According to r²SCAN, Li2MgHg3 (P4/mmm) has a formation energy of -0.34 eV/atom. According to MS-PBEl, CeZrS4 (P4/mmm) (superlattice period 1 + 1) has a formation energy of -1.50 eV/atom. According to GGA-PBEsol, Sr2HfSnSe6 (P4mm) has a formation energy of -1.08 eV/atom. At the r2SCAN+rVV10 level, In4GeTe4 (I-4) shows a formation energy of -0.37 eV/atom. At the GGA-PBEsol level, CsRb3H4Po4 (Imm2) shows a formation energy of -0.48 eV/atom. At the r²SCAN level, MgPd4Sb (Cmmm) shows a formation energy of -0.51 eV/atom. According to r2SCAN+rVV10, USe2I2 (P-1) has a formation energy of -1.05 eV/atom. According to r²SCAN, Cs2Pt (P63/mmc) has a formation energy of -0.08 eV/atom. According to r²SCAN, Ta5Nb3 (P4/mmm) has a formation energy of 0.00 eV/atom. According to r²SCAN, B32 LiIn has a formation energy of -0.36 eV/atom. At the r2SCAN+rVV10 level, PbO (I4/m) shows a formation energy of -1.15 eV/atom. Measurements on PbO (litharge (red), P4/nmm) find a formation enthalpy of -1.135 eV/atom (298.15 K). According to r2SCAN+U, SrCu(OH)4·H2O (P2/c) has a formation energy of -1.42 eV/atom.